Computed values

Crystal & Symmetry & Method & Result \\
\hline
BaPb3Cl8 & I4/mmm, no. 139 & r²SCAN+rVV10 & unit cell volume (Z = 2) 698.2 Å³; volume per atom 29.09 Å³ \\
MnF2 & Aea2, no. 41 & r²SCAN+U & unit cell volume (Z = 4) 143.3 Å³ \\
TaSn & I4/mmm, no. 139 & hybrid DFT (HSE06) & unit cell volume 178.4 Å³; number of formula units Z 4; volume per atom 22.31 Å³ \\
ZnInGaSnN4 & Pm & r²SCAN+SOC & unit cell volume 107.8 Å³; number of atoms in the cell 8 \\